Calculated properties

Calculations on Au$_2$CuTi [Pmmn, no. 59] with r²SCAN yield an average Bader volume of Ti of 9.7 Å^3, an average Bader volume of Cu of 12.2 Å^3 and an average Bader volume of Au of 20.1 Å^3.
Calculations on a CaAl$_4$O$_7$(100)/tetragonal GeO$_2$(101) junction with r2SCAN+rVV10 yield a minimum interfacial distance of 1.81 Å.
Calculations on ClHoO$_4$W [C2/m, no. 12] with r2SCAN shifted to the HSE06 gap (remark: 4f levels left out) yield a photon energy at which the direct absorption coefficient reaches 1 μm⁻¹ of 5.13 eV, a theoretical absorption onset relative to the band gap of 0.67 eV, a photon energy at which the direct absorption coefficient reaches 10 μm⁻¹ of 5.81 eV, an α at 589 nm (direct transitions only) of 0.00 per μm and an ideal PCE at 0.5 μm absorber thickness (direct transitions only) of 0.0 %.
Calculations on SrPtAl [P213] with PET-OMat-S (machine-learned potential) yield a bulk modulus B$_0$ of 58 GPa.
With r²SCAN, we obtain for InPt$_2$U$_2$ [P4/mbm, no. 127] a shear modulus of 38 GPa.
Calculations on Ga$_{18}$Mg$_{11}$S$_{36}$ [P1, no. 1] with HSE yield a mean atomic volume of 23.6 Å³/atom.
Calculations on BaAgSn [P-6m2] with GGA-PBEsol (remark: without LO-TO splitting) yield a highest-frequency Γ mode without LO–TO splitting of 133 cm^-1.
Calculations on the AlInP$_2$(112) [zincblende (110)]/ZnO(11-20) heterointerface with r2SCAN+rVV10 with HSE06 band edges yield a valence band offset of AlInP$_2$ with respect to ZnO of 1.54 eV and a conduction band offset of AlInP$_2$ with respect to ZnO of 1.21 eV.
Calculations on ordered Hf$_{0.5}$Zr$_{0.5}$O$_2$ [I-4m2, no. 119] with r²SCAN yield a mean atomic volume of 14.2 Å³/atom.
With r2SCAN+U, we obtain for layered Li2MnO3 [C2/m] (at 300 K) an intragrain lattice thermal conductivity along a for a grain size of 100 nm of 8.7 W/mK, a lattice thermal conductivity κ$_L$ of an individual 100 nm crystallite along the b axis of 8.2 W/mK and an intragrain lattice thermal conductivity along c for a grain size of 100 nm of 5.2 W/mK.
Calculations on Ti3Ni2In [P4/mmm] with r²SCAN yield a largest atomic magnetic moment of 0.80 μB, a μ_0M_s of 0.00 T, a spin polarization ratio at the Fermi energy (absolute value) of 0.00 % and an energy gain of the FM state over the most stable alternative spin configuration of -9 meV per magnetic atom.
With HSE, we obtain for a pair made of a Ga-on-As antisite defect and As-site Te in AsGa a complex binding energy for Fermi energy at the valence band edge (> 0 is attractive) of -0.01 eV, a complex binding energy for Fermi energy at mid-gap (> 0 is attractive) of 0.54 eV, a complex binding energy for Fermi energy at the conduction band edge (> 0 is attractive) of 0.58 eV and a complex binding energy for neutral pair from neutral constituents (> 0 is attractive) of 1.30 eV.